Measurements on GeI2 (P-3m1) find a standard entropy of 32 cal/(mol K) (298.15 K). When CdI2-type germanium diiodide (GeI2) [No. 164] is calculated with r²SCAN+rVV10, the vib. entropy (50 K) is 35.1 J/(mol K), the vib. entropy (100 K) is 75.6 J/(mol K), the vib. entropy (200 K) is 123.9 J/(mol K), the vib. entropy (298 K) is 153.0 J/(mol K), the vib. entropy (600 K) is 204.9 J/(mol K) and the vib. entropy (1000 K) is 243.0 J/(mol K).

When Cu₂Cr₃SnS₈ [No. 166] is calculated with r2SCAN meta-GGA, the vib. entropy (50 K) is 24 J/(mol K), the vib. entropy (100 K) is 97 J/(mol K), the vib. entropy (200 K) is 249 J/(mol K), the vib. entropy (298 K) is 367 J/(mol K), the vib. entropy (600 K) is 596 J/(mol K) and the vib. entropy (1000 K) is 771 J/(mol K).

We ran r2SCAN meta-GGA on Ca₄SiN₄ [No. 14] and found that its vib. entropy (50 K) is 7.2 J/(mol K), its vib. entropy (100 K) is 35.1 J/(mol K), its vib. entropy (200 K) is 106.2 J/(mol K), its vib. entropy (298 K) is 168.3 J/(mol K), its vib. entropy (600 K) is 303.3 J/(mol K) and its vib. entropy (1000 K) is 412.2 J/(mol K).

When PrCr₂Si₂C [No. 123] is calculated with r2SCAN meta-GGA, the vib. entropy (50 K) is 6.0 J/(mol K), the vib. entropy (100 K) is 30.0 J/(mol K), the vib. entropy (200 K) is 86.4 J/(mol K), the vib. entropy (298 K) is 133.2 J/(mol K), the vib. entropy (600 K) is 228.6 J/(mol K) and the vib. entropy (1000 K) is 302.4 J/(mol K).